Within r²SCAN, TlCuZr2Se4 (R3m) is found to have a volume of the unit cell (hexagonal axes, Z = 3) of 575.3 Å³.
Within r²SCAN, MoNb2CN2 (I4/mmm, no. 139) is found to have a volume of the unit cell of 128.9 Å³ and a number of atoms in the cell of 12.
CsKCl2 (R-3m, no. 166) was studied in LDA, where its volume of the unit cell (hexagonal axes) equals 392.7 Å³ and its number of formula units Z equals 3.
MoCoSi (Pnma, no. 62) was studied in r2SCAN-L, where its volume of the unit cell (12 atoms) equals 150.0 Å³.
K2Zn2STe2 (C2/m, no. 12) was studied in r²SCAN, where its volume of the unit cell (Z = 2) equals 416.7 Å³.
Within r²SCAN, Y2BeSi2 (P4/mbm, no. 127) is found to have a volume of the unit cell (10 atoms) of 194.1 Å³.
Within r²SCAN, In3Ga2AlN6 (Pmm2, no. 25) is found to have a volume of the unit cell of 158.0 Å³ and a number of formula units Z of 1.
Si5C5H2 (P3m1, no. 156) was studied in r2SCAN+rVV10, where its volume of the unit cell (Z = 1) equals 122.6 Å³.
YMgIn2 (I-42m, no. 121) was studied in r²SCAN, where its volume of the unit cell equals 801.9 Å³ and its number of formula units Z equals 8.
Within GGA-PBEsol, Na2Sn5Bi (I4/mmm, no. 139) is found to have a volume of the unit cell (16 atoms) of 419.6 Å³.
Li2PdSb (F-43m, no. 216) was studied in GGA-PBE, where its volume of the unit cell (Z = 4) equals 266.0 Å³ and its volume per atom equals 16.63 Å³.
La2IrSi2 (P4/mbm) was studied in GGA-PBE, where its volume of the unit cell (Z = 2) equals 211.7 Å³.
Cs3OI (Pm-3m, no. 221) was studied in r²SCAN, where its volume of the unit cell equals 202.3 Å³, its number of atoms in the cell equals 5 and its volume per atom equals 40.46 Å³.
Within PET-OMat-S (machine-learned potential), FeHf2Ga2 (P4/mbm, no. 127) is found to have a volume of the unit cell (Z = 2) of 170.3 Å³.
Within r²SCAN, Fe8Co2Ge (C2/m, no. 12) is found to have a volume of the unit cell of 259.2 Å³ and a number of formula units Z of 2.
Nb3Au (Pm-3n, no. 223) was studied in PET-OMat-S (machine-learned potential), where its volume of the unit cell (8 atoms) equals 144.1 Å³ and its volume per atom equals 18.02 Å³.
Within LDA, ZnIn2Se4 (P-42m, no. 111) is found to have a volume of the unit cell of 179.2 Å³ and a number of atoms in the cell of 7.
Within OFR2, NbAuGa (P-6m2, no. 187) is found to have a volume of the unit cell of 49.21 Å³ and a number of atoms in the cell of 3.
Within HSE06+D3, W7Te6S8 (P-6, no. 174) is found to have a volume of the unit cell (21 atoms) of 433.9 Å³.
Within PET-OMat-S (machine-learned potential), CePtIn (P-62m, no. 189) is found to have a volume of the unit cell of 206.8 Å³ and a number of formula units Z of 3.
ZrAuGaSn (P-1, no. 2) was studied in r²SCAN, where its volume of the unit cell (Z = 1) equals 77.09 Å³.
YScGaN3 (Imm2, no. 44) was studied in GGA-PBE, where its volume of the unit cell (Z = 2) equals 146.7 Å³.
Ge3SnSi2N8 (R-3m) was studied in GGA-PBEsol, where its volume of the unit cell (hexagonal axes, 42 atoms) equals 420.8 Å³.
RbFeBrCl2 (Ibam) was studied in r²SCAN, where its volume of the unit cell equals 518.0 Å³ and its number of atoms in the cell equals 20.
Within r²SCAN, Ag2GeMoN4 (I-4) is found to have a volume of the unit cell of 218.6 Å³ and a number of atoms in the cell of 16.
MgGeN2 (P3m1) was studied in PBE+D3(BJ), where its volume of the unit cell (4 atoms) equals 47.97 Å³.
Li2ScHfN3 (P2_1/c, no. 14) was studied in r²SCAN, where its volume of the unit cell (Z = 4) equals 289.0 Å³.
Pd6GeSi2 (P-62m, no. 189) was studied in PET-OMat-S (machine-learned potential), where its volume of the unit cell equals 133.0 Å³ and its number of atoms in the cell equals 9.
Within r²SCAN, BeGeSi5N8 (Pm, no. 6) is found to have a volume of the unit cell (Z = 1) of 149.7 Å³.
Zn2TiON2 (Cmc2_1, no. 36) was studied in r²SCAN, where its volume of the unit cell equals 285.1 Å³, its number of formula units Z equals 4 and its volume per atom equals 11.88 Å³.
YbCuSb2 (P4/nmm) was studied in r²SCAN, where its volume of the unit cell (Z = 2) equals 182.0 Å³.
full-Heusler TiFe2Sn was studied in HSE06, where its volume of the unit cell equals 212.2 Å³ and its number of formula units Z equals 4.